Calculations on CdAlSbTe in Pmn2₁, orthorhombic with HSE06 yield a net moment of 0.00 μB/formula unit.

With HSE06, we obtain for Mn₂SeTe in P3m1, trigonal (remark: not the ground state) a net moment of 10.0 μB/formula unit.

With r2SCAN, we obtain for Zr2AlC MAX phase in P63/mmc a net moment of 0.00 μB/formula unit.

Calculations on RbKSe in P4/nmm, tetragonal with r2SCAN+rVV10 yield a net moment of 0.00 μB/formula unit.